First-principles data

[r2SCAN meta-GGA] tetragonal GaZn2Ir4Ti [P4/mmm]: imaginary part of the interband dielectric function at 0.5 eV = 14, imaginary part of the interband dielectric function at 0.75 eV = 12, imaginary part of the interband dielectric function at 1 eV = 14, imaginary part of the interband dielectric function at 1.25 eV = 18, imaginary part of the interband dielectric function at 1.5 eV = 20, imaginary part of the interband dielectric function at 2 eV = 17
[r2SCAN meta-GGA] hexagonal Pt2Si3 [P63/mmc], neutral vacant platinum site (Vac_Pt), Pt-rich: E_f (unrelaxed) = 3.60 eV
[r²SCAN+U] trigonal AmCrTeO6 [P-31c]: magnitude of the spin contribution to the chromium magnetic moment in the presence of SOC = 2.42 Bohr magnetons, magnitude of the spin contribution to the americium magnetic moment in the presence of SOC = 5.32 Bohr magnetons
[r2SCAN meta-GGA] antipolar orthorhombic HfO2: elastic constant C44 = 138 GPa, elastic constant C55 = 108 GPa, elastic constant C66 = 106 GPa
[r²SCAN+U] monoclinic SnMn2F8 [C2/m] (remark: without LO-TO splitting): top zone-centre optical mode = 601 cm-1
[r2SCAN meta-GGA] tetragonal Zn2Pt2La [P4/mmm]: formation energy per atom = -0.89 eV per atom
[r2SCAN meta-GGA] tetragonal BiCuPd2 [P4/mmm]: Cu NQCC (absolute value) = 8.73 MHz, highest-frequency Cu NQR line = 4.37 MHz, EFG Vzz (Bi) = -6.16 ×10²¹ V/m², Bi-site field-gradient asymmetry parameter = 0.00, Bi NQCC (absolute value) = 62.8 MHz, highest-frequency Bi NQR line = 10.5 MHz
[r2SCAN meta-GGA] tetragonal SnAu2BaGe [P4/nmm]: reflectivity for light of wavelength 450 nm = 45 %, reflectivity for light of wavelength 550 nm = 54 %, reflectivity for light of wavelength 633 nm = 54 %, reflectivity for light of wavelength 650 nm = 54 %
[r2SCAN meta-GGA] tetragonal RuTiSr3O7 [I4mm], (101) face, terminated by half a plane of O over TiO, O and Sr: workfunction = 3.60 eV
[r2SCAN meta-GGA] hexagonal ZnPtTi [P63/mmc]: CIELAB lightness L* = 83, CIE 1976 a* coordinate = -4, color parameter b* = 7, C* (CIELAB color) = 8
[r2SCAN meta-GGA] hexagonal CoZr6As2 [P-62m]: energy of the highest-frequency phonon mode = 30 meV
[r2SCAN meta-GGA] tetragonal Pt4Pd3Cr [I4/mmm]: magnetic moment per atom = 0.48 μB/atom
[r2SCAN meta-GGA] HoH3 [P-3c1]: reflectivity for light of wavelength 450 nm = 29 %, reflectivity for light of wavelength 550 nm = 26 %, reflectivity for light of wavelength 633 nm = 25 %, reflectivity for light of wavelength 650 nm = 24 %
[r2SCAN meta-GGA] orthorhombic Ga9Cu2Mg3 [Immm]: orbital-resolved DOS at EF for Cu 3d (eV⁻¹ per Cu atom) = 0.096, orbital-resolved DOS at EF for Ga 4s (eV⁻¹ per Ga atom) = 0.083, orbital-resolved DOS at EF for Ga 4p (eV⁻¹ per Ga atom) = 0.25
[r2SCAN meta-GGA] Ni3PdSi4 [P21/m], (001) surface, ending in Si over Ni: workfunction = 4.69 eV
[r²SCAN+rVV10] monoclinic AlIn2AsSe3 [Cm], evaluated at temperature T = 600 K: frequency at which the normalised accumulated lattice thermal conductivity reaches 50% = 36 cm-1, frequency at which the normalised accumulated lattice thermal conductivity reaches 90% = 87 cm-1